{"compound": "HfO2", "space_group": "Pbcn", "method": "r2SCAN", "m_e* (DOS) [m₀]": 1.5, "N_C (300 K) [per cm³]": 4.7e+19, "energy difference between the first and second conduction bands [eV]": 0.00, "effective hole mass [m₀]": 3.3, "hole DOS effective mass [m₀]": 3.4, "effective DOS N_v (T = 300 K) [per cm³]": 1.5e+20}
{"compound": "cubic LaRh2(100)/tetragonal Pd4S(100) interface", "method": "r²SCAN+rVV10", "work per unit area to separate the interface into two free surfaces [J m-2]": 3.57, "d_min (film–substrate) [Å]": 2.67, "contact potential difference Φ(LaRh2) − Φ(Pd4S) [eV]": -2.39}
{"compound": "CsBaAu3", "space_group": "Cmcm", "method": "r2SCAN", "formation enthalpy [eV atom⁻¹]": -0.6}
{"compound": "a-Ge8S37Sb55", "method": "r²SCAN+rVV10", "remark": "a learned potential made the glass; this method failed its lab check; its conductivities tend to be low", "thermal conductivity at 600 K from Allen-Feldman theory [W/m-K]": 0.162}
{"compound": "InGaAlBP4", "space_group": "I-4", "method": "r2SCAN", "static dielectric constant κ": 11}
{"compound": "BaNi2As4", "space_group": "Immm", "method": "r2SCAN", "imaginary part of the dielectric constant due to interband transitions at 0.5 eV": 23, "imaginary part of the dielectric constant due to interband transitions at 0.75 eV": 31, "imaginary part of the dielectric constant due to interband transitions at 1 eV": 24, "imaginary part of the dielectric constant due to interband transitions at 1.25 eV": 23, "imaginary part of the dielectric constant due to interband transitions at 1.5 eV": 22, "imaginary part of the dielectric constant due to interband transitions at 2 eV": 17}
{"compound": "PdSnSe", "space_group": "P213", "method": "r2SCAN", "n(Pd 4d) per atom summed over filled states": 9.1, "centroid of the occupied Pd 4d PDOS (E_F = 0) [eV]": -3.34, "n(Sn 5s) per atom summed over filled states": 1.5, "centroid of the occupied Sn 5s PDOS (E_F = 0) [eV]": -6.94, "n(Sn 5p) per atom summed over filled states": 2.2, "centroid of the occupied Sn 5p PDOS (E_F = 0) [eV]": -3.01}
{"compound": "AmCl3·6H2O", "space_group": "P2/c", "method": "r²SCAN+rVV10", "n(Am 6d) per atom summed over filled states": 1.1, "normalized first moment of the occupied Am 6d projected density of states about the VBM [eV]": -4.42, "n(Am 5f) per atom summed over filled states": 6.2, "normalized first moment of the occupied Am 5f projected density of states about the VBM [eV]": -0.42, "n(O 2p) per atom summed over filled states": 4.9, "normalized first moment of the occupied O 2p projected density of states about the VBM [eV]": -5.37}